r2SCAN gives α-alumina (#167) (temperature: 600) a lattice thermal conductivity along c at 600 K by the Boltzmann equation in r2SCAN of 16.61 W/(m K).